According to r²SCAN, IrNi₄V [C2/m, no. 12] has a net magnetic moment per formula unit of 0.8 μB.

According to r2SCAN+U, Fe₃Zn₄Li₃O₁₀ [Pm, no. 6] has a net magnetic moment per formula unit of 0.00 μB.

At the r2SCAN+U level, FeScO3 [P63cm] shows a net magnetic moment per formula unit of 0.00 μB.

According to HSEsol, ferroselite (iron diselenide) has a net magnetic moment per formula unit of 0.00 μB.

According to r2SCANh, In₅RhCe [P4/mmm, no. 123] (remark: in its own antiferromagnetic order) has a net magnetic moment per formula unit of 0.00 μB.

According to r²SCAN, MnZnSe2 [P-3m1] (remark: another spin order may be lower) has a net magnetic moment per formula unit of 5.0 μB.

According to HSE, NdCu2In [Fm-3m] (remark: other calculations of this phase find no net moment) has a net magnetic moment per formula unit of 3.03 μB.

At the GGA-PBE level, Ba5Te4S [R-3m] shows a net magnetic moment per formula unit of 0.00 μB.

At the r2SCAN+U level, BaCuFeO3 [Pna21] shows a net magnetic moment per formula unit of 0.00 μB.

According to r²SCAN, RuNiP [F4̄3m, no. 216] has a net magnetic moment per formula unit of 0.00 μB.

According to r2SCAN+rVV10, Ta₃Se₂S₄ [C2/m, no. 12] has a net magnetic moment per formula unit of 0.00 μB.

According to r2SCAN+D4, antimony sulfoiodide [P2₁/m, no. 11] has a net magnetic moment per formula unit of 0.00 μB.